When Co6InN3 [Cmcm] is calculated with r2SCAN (remark: the magnetic order is undecided), the maximum local magnetic moment is 2.06 Bohr magnetons, the saturation magnetic polarisation J$_{s}$ is 0.73 T, the absolute value of the spin polarization at E$_{F}$ is 65 % and the energy change from FM to the most stable non-FM ordering is 0.0 meV per magnetic atom.
We ran r2SCAN+U on monoclinic Na$_{3}$Fe$_{5}$O$_{9}$ [C2/c] and found that its maximum local magnetic moment is 3.98 Bohr magnetons, its saturation magnetic polarisation J$_{s}$ is 0.00 T and its energy change from FM to the most stable non-FM ordering is -247 meV per magnetic atom.
When orthorhombic Co$_{6}$Al$_{5}$Si [Cmmm] is calculated with r2SCAN, the maximum local magnetic moment is 0.68 Bohr magnetons, the saturation magnetic polarisation J$_{s}$ is 0.00 T, the absolute value of the spin polarization at E$_{F}$ is 0.00 % and the energy change from FM to the most stable non-FM ordering is -23 meV per magnetic atom.
When orthorhombic Ni$_{2}$GaO$_{4}$ [Imma] is calculated with HSE06, the maximum local magnetic moment is 1.70 Bohr magnetons, the saturation magnetic polarisation J$_{s}$ is 0.51 T and the energy change from FM to the most stable non-FM ordering is 50 meV per magnetic atom.
We ran r2SCAN on trigonal Ti$_{4}$IrSe$_{8}$ [P$\bar{3}$m1] and found that its maximum local magnetic moment is 0.27 Bohr magnetons, its saturation magnetic polarisation J$_{s}$ is 0.02 T, its absolute value of the spin polarization at E$_{F}$ is 7 % and its energy change from FM to the most stable non-FM ordering is 5 meV per magnetic atom.
We ran r2SCAN on AlCrP2O2N4 [P21/m] and found that its maximum local magnetic moment is 2.35 Bohr magnetons, its saturation magnetic polarisation J$_{s}$ is 0.00 T and its energy change from FM to the most stable non-FM ordering is -119 meV per magnetic atom.
When Li4Ni3O3F4 [I4/mmm] is calculated with r2SCAN+U, the maximum local magnetic moment is 1.66 Bohr magnetons, the saturation magnetic polarisation J$_{s}$ is 0.00 T and the energy change from FM to the most stable non-FM ordering is -95 meV per magnetic atom.
When triclinic HgReO$_{3}$ [P$\bar{1}$] is calculated with r2SCAN+rVV10, the maximum local magnetic moment is 0.12 Bohr magnetons, the saturation magnetic polarisation J$_{s}$ is 0.02 T, the absolute value of the spin polarization at E$_{F}$ is 19 % and the energy change from FM to the most stable non-FM ordering is 13 meV per magnetic atom.
When MgCoPt2 [P4/mmm] is calculated with r2SCAN, the maximum local magnetic moment is 2.18 Bohr magnetons, the saturation magnetic polarisation J$_{s}$ is 0.00 T, the absolute value of the spin polarization at E$_{F}$ is 0.00 % and the energy change from FM to the most stable non-FM ordering is -93 meV per magnetic atom.